Calculated properties

| Compound | Symmetry | Case | Functional | Remark | Result | lab value |
|---|---|---|---|---|---|---|
| Sc2Mo3O12 | Pbcn | (100) surface | DFT-r2SCAN | - | surface energy per unit area 0.4 J/m2 | - |
| V2IrPt5 | Amm2, No. 38 | 193Ir Mössbauer spectrum | DFT-r2SCAN | - | isomeric shift of iridium referred to Ir metal 0.13 mm/s | - |
| BaPdSb | P-6m2 | 121Sb Mössbauer spectrum | r²SCAN+rVV10 | - | isomeric shift of Sb referred to InSb 1.25 mm/s; electric quadrupole interaction parameter eQV_zz for antimony 6.65 mm/s; principal EFG component V_zz at the Sb site -15.2 ×10²¹ V/m²; asymmetry parameter η of the Sb EFG tensor 0.00 | - |
| Rb2YBiS4 | P2/m, No. 10 | - | r²SCAN+rVV10 | - | K_0 47 GPa | - |
| Na4MnSbO6 | P1, No. 1 | - | r²SCAN+U | - | average volume per atom 11 Å^3/atom | - |
| La2Rh2AlSi | P4mm, No. 99 | - | DFT-r2SCAN | - | density 6.744 g cm⁻³; average nearest-neighbour interatomic distance 2.677 Å; unit cell dimension a 4.217 Å; lattice parameter c 7.459 Å; average Rh-site bond length (4 nearest neighbors) 2.465 Å | - |
| SrIrPdGaSn | P4/nmm | - | DFT-r2SCAN | - | electron occupation of the 4p subshell per gallium atom 2.3; gallium 4p band centre (filled states only, Fermi level at zero) -2.65 eV; electron occupation of the 5s subshell per tin atom 1.4; tin 5s band centre (filled states only, Fermi level at zero) -7.92 eV; electron occupation of the 5p subshell per tin atom 2.7; tin 5p band centre (filled states only, Fermi level at zero) -3.56 eV | - |
| amorphous Si0.7Zn0.3O1.7 | - | - | r²SCAN+rVV10 | a learned potential made the glass; this method failed its lab check; its conductivities tend to be low | Allen–Feldman κ at 100 K 0.389 W/(m·K); Allen–Feldman κ at 150 K 0.515 W/(m·K); Allen–Feldman κ at 200 K 0.602 W/(m·K); Allen–Feldman κ at 250 K 0.665 W/(m·K); Allen–Feldman κ at 400 K 0.779 W/(m·K); Allen–Feldman κ at 500 K 0.822 W/(m·K) | - |
| Mg4PdSn2 | Cmmm, No. 65 | 119Sn Mössbauer spectrum | DFT-r2SCAN | - | Sn Mössbauer isomer shift with respect to CaSnO3 or SnO2 2.24 mm/s; electric quadrupole splitting at the tin nucleus 1.36 mm/s; principal EFG component V_zz at the Sn site -16.0 ×10²¹ V/m²; asymmetry parameter η of the Sn EFG tensor 0.34 | - |
| skutterudite IrAs3 | - | (110) slab, terminated by a half-occupied layer of As, with 2 As beneath, from the bulk band edges | DFT-r2SCAN | - | surface electron affinity (EA) 4.0 eV | - |
| C10H8AgClN2 | C2/c, No. 15 | electrons | r²SCAN with spin–orbit coupling | The undoped crystal's own electrons and holes change the coefficient by 10 μV/K or more up to 10¹⁸ per cm³ at 900 K, and the second set's often at heavier doping and lower temperature too. Those values hang on the gap, and on giving electrons and holes the same relaxation time. r2SCAN usually makes a gap too narrow. HSE06 gives these bands a gap of 2.67 eV; The electrons are so heavy that they may hop rather than move in bands, which the calculation assumes | Seebeck coefficient at 300 K and a carrier concentration of 1e+18 cm⁻³ -744 μV K⁻¹; Seebeck coefficient at 300 K and a carrier concentration of 1e+19 cm⁻³ -546 μV K⁻¹; Seebeck coefficient at 300 K and a carrier concentration of 1e+20 cm⁻³ -348 μV K⁻¹; Seebeck coefficient at 300 K and a carrier concentration of 1e+21 cm⁻³ -155 μV K⁻¹ | - |
| BaZn(BO3)F | P-6 | electrons | HSE06 with spin–orbit coupling | - | largest ratio of power factor to scattering time at 300 K 2.9 ×10¹⁰ W/(m K² s); largest ratio of power factor to scattering time at 600 K 8.0 ×10¹⁰ W/(m K² s); largest ratio of power factor to scattering time at 900 K 14 ×10¹⁰ W/(m K² s) | - |
| Sc4Ag4AlIn3 | Imm2 | - | PET-OMat-S (machine-learned potential) | - | average volume per atom 21 Å^3/atom | - |
| ZrCoIn | Pmma | - | DFT-r2SCAN | - | average volume per atom 18 Å^3/atom | - |
| NH4ZnBr3 | P1, No. 1 | - | r²SCAN+rVV10 shifted to the HSE06 gap | - | long-wavelength index of refraction 1.72; ion-clamped dielectric constant 2.96; real refractive index (589 nm) 1.75; long-wavelength refractive-index anisotropy 0.019; optical anisotropy Δn (589 nm) 0.020; V-number 32 | - |
| In6PSb5 | C222, No. 21 | P = 1.5 GPa | PET-OMat-S (machine-learned potential) | - | lowest zone-centre optic mode frequency (negative when imaginary) 33.41 cm⁻¹ | - |
| Sc0.5Zr0.5Al3 | Pm-3m, No. 221 | random alloy | DFT-r2SCAN | - | formation energy per atom -0.5 eV/atom | - |
| Zr5Te6 (10-11)/CaSe (100) | - | - | r²SCAN+rVV10 | this method failed a lab check: work of separation | ideal work of separation 0.36 J/m2 | - |
| Sr3Ta6Si4O26 | P-62m, No. 189 | Si monovacancy | r²SCAN with HSE06 band edges | - | charge-state transition level (+3/+2) referenced to the VBM 1.57 eV; charge-state transition level (+3/+2) under the CBM 3.14 eV; charge-state transition level (+2/0) referenced to the VBM 1.79 eV; charge-state transition level (+2/0) under the CBM 2.91 eV | - |
| SC16 GaAs | - | uniaxial strain ∥ [001]: +2% | DFT-r2SCAN | - | density 5.628 g cm⁻³; average nearest-neighbour interatomic distance 2.418 Å; shortest bond length from As to its first coordination sphere 2.418 Å; maximum first-shell As–neighbour separation r_max 2.534 Å; average transverse strain -0.393 % | unstrained GaAs (sphalerite, F-43m): density 5318 kg/m³ |
| Sn3Pb | I-42d, No. 122 | - | GAM | doubtful: the k-mesh, or the interpolation on it, may be too coarse | density of states N(E) averaged over approximately E_F ± 0.2 eV 0.627 states/eV per atom | - |
| YbPb | P4/mmm, No. 123 | (001) slab, Yb-terminated, with Pb beneath | DFT-r2SCAN | - | E_vac − E_F 3.4 eV | - |
| Hg0.25Mg0.75S0.5625Te0.4375/InAs heterojunction on InAs(110) | - | - | HSE06 with spin–orbit coupling | - | valence band offset (Hg0.25Mg0.75S0.5625Te0.4375 relative to InAs) -0.865 eV; theoretical E_g(Hg0.25Mg0.75S0.5625Te0.4375) 1.891 eV; theoretical E_g(InAs) 0.300 eV | - |
| YTeH | P63/mmc, No. 194 | - | PET-OMat-S (machine-learned potential) | - | average volume per atom 20 Å^3/atom | - |